1. Ba2Ag5BiTe6 (barium silver bismuth telluride) in No. 12: r2SCAN+rVV10 total spin moment 0.00 μB/formula unit
2. Ca-Mg-Cu compound CaMg2Cu2 in No. 139: r²SCAN total spin moment 0.00 μB/formula unit
3. Mg2V3O8 (magnesium vanadium oxide) in No. 186: r2SCAN+U total spin moment 3.00 μB/formula unit
4. Cs5Np2F12 (cesium neptunium fluoride) in No. 12: r²SCAN total spin moment 7.00 μB/formula unit